DFT results

Compound; Space group; Method; Result
Ag8In8Te15Cl; C2; HSEsol; "volume of the conventional unit cell (Z = 2) 2117 Å³; volume per atom 33.08 Å³"
Pt3ZnAl5; I-4m2; r2SCAN+rVV10; "cell volume V 306.2 Å³; number of atoms in the cell 18"
rubidium yttrium chloride (Rb2YCl5); Pnma; r2SCAN+rVV10; unit cell volume (32 atoms) 902.1 Å³
aluminum bismuth oxide (AlBiO2); C2/m; PBEsol; "cell volume 109.0 Å³; number of formula units Z 2"
Sn (tin); Imma; LDA; unit cell volume (4 atoms) 104.0 Å³
Y2Rh4Ga3Ge; P-4m2; r²SCAN; unit cell volume (Z = 1) 177.2 Å³
BaAl2ZrO6; R32; PBEsol; "cell volume (hexagonal axes) 324.8 Å³; number of formula units Z 3"
strontium bismuth oxide (Sr6Bi3O); Cmc2_1; r2SCAN+rVV10; "unit cell volume 1564 Å³; number of atoms in the cell 40"
ScSeCl; F-43m; vdW-DF-C09; "unit cell volume 263.6 Å³; number of atoms in the cell 12; volume per atom 21.96 Å³"
potassium zinc sulfide (K2ZnS2); Ibam; HSE06; volume of the unit cell (Z = 4) 531.4 Å³
Zn2Sn2Bi2PAs; P1; r²SCAN; "volume of the unit cell 229.9 Å³; number of formula units Z 1; volume per atom 28.74 Å³"
titanium vanadium silicide (TiVSi); R3m; r²SCAN; "volume of the conventional unit cell (hexagonal axes, 36 atoms) 561.9 Å³; volume per atom 15.61 Å³"
Sr2Co(BO3)2; C2/m; r2SCAN+U; "volume of the conventional unit cell 251.5 Å³; number of atoms in the cell 22; volume per atom 11.43 Å³"
ytterbium cobalt germanide (YbCo2Ge2); I4/mmm; rev-vdW-DF2; "unit cell volume 158.1 Å³; number of atoms in the cell 10"
intermetallic Pt2AgAu5; I4/mmm; PET-OMAD-S (machine-learned potential); unit cell volume (16 atoms) 260.9 Å³
tungsten manganese iron boride (WMn2Fe2B5); I4_1/a; r²SCAN; "cell volume V 710.4 Å³; number of atoms in the cell 80"
TiGeSb; P4/nmm; SevenNet-0 (machine-learned potential); "unit cell volume (6 atoms) 114.4 Å³; volume per atom 19.07 Å³"
AlPO4 (aluminum phosphate); P2_1; r²SCAN; "unit cell volume 184.0 Å³; number of formula units Z 2"
Ge5Si3; R3m; HISS; volume of the unit cell (hexagonal axes, 24 atoms) 512.8 Å³
In4PAsSb2; Cm; PBEsol; "cell volume V 489.4 Å³; number of atoms in the cell 16"
intermetallic GaAl5; P-6m2; PBEsol; "volume of the unit cell (6 atoms) 98.99 Å³; volume per atom 16.50 Å³"
TiP (titanium phosphide); P-6m2; r²SCAN; cell volume (2 atoms) 31.66 Å³
intermetallic TiMoAuAl5; Pmm2; r2SCAN-L; "conventional cell volume 123.4 Å³; number of formula units Z 1"
Ge(SO4)2 (germanium(IV) sulfate); P2_1/c; HSE06; "volume of the unit cell 255.6 Å³; number of atoms in the cell 22"